DFT-r2SCAN predicts that Ca2Pb [Pnma] has an elastic constant (C11) of 36.2 GPa, an elastic constant (C12) of 23.1 GPa, an elastic constant (C13) of 16.2 GPa, an elastic constant (C22) of 62.0 GPa, an elastic constant (C23) of 28.1 GPa and an elastic constant (C33) of 60.7 GPa.
DFT-r2SCAN predicts that zinc-blende BePo [No. 216] (at 600 kelvin) has a lattice thermal conductivity of 19 W/(m K), an isotopically pure lattice thermal conductivity of 19 W/(m K), a lattice thermal conductivity in 100 nm grains of 9.7 W/(m K), a lattice thermal diffusivity of 12 mm²/s, an isochoric heat capacity of 1.57 MJ/(m³ K) and a heat capacity weighted anharmonic linewidth percent of frequency of 1.7.
r²SCAN+rVV10 predicts that NiB36N36 [C2/m] has a volume of 9 Å³/atom.
DFT-r2SCAN predicts that orthorhombic Sr2Pt3Al5 [No. 72] has an energy of formation of -0.9 eV/atom.
DFT-r2SCAN predicts that rhombohedral Hf4C3N [No. 166] has a density of 12.89 g/cm³, an energy above competing phases of 8 meV/atom, a cohesive energy of 7.98 eV/atom and a states at Fermi level of 0.14 per eV per atom.
DFT-r2SCAN predicts that cubic K2SiH6 [No. 225] has a field gradient Vzz (K) of 0.00 ×10²¹ V/m², a field gradient Vzz (Si) of 0.00 ×10²¹ V/m², a field gradient Vzz (H) of 0.81 ×10²¹ V/m², a field gradient's asymmetry (H) of 0.00, a quadrupole coupling size (H) of 0.056 MHz and a highest NQR line (H) of 0.042 MHz.
DFT-r2SCAN gives tetragonal Fe3Pd8 [No. 139] an energy of formation of -0.1 eV/atom.
DFT-r2SCAN predicts that orthorhombic SrAl2S4 [No. 66] has a mean Bader charge (Sr) of 1.60 e, a mean Bader charge (Al) of 2.35 e and a mean Bader charge (S) of -1.58 e.
DFT-r2SCAN gives CaRh2O4 [Pnma] (at 300 K) a median free path (heat carriers) of 45 nm, a median speed (heat carriers) of 3.7 km/s and a median lifetime (heat carriers) of 10 ps.
DFT-r2SCAN gives orthorhombic ScZr [No. 59] an energy of formation of 0.0 eV/atom.
DFT-r2SCAN gives Ca6ZnAl2 [Immm] a nearest neighbours (Al–Al) of 2.59 Å, a nearest neighbours (Ca–Al) of 3.16 Å and a nearest neighbours (Ca–Zn) of 3.30 Å.
v2-sregTM gives monoclinic SrPdIn3Ga [No. 8] (uniaxial strain ∥ [010]: -1.5%) a density of states within about 0.4 eV of the Fermi level of 0.393 states/eV per atom.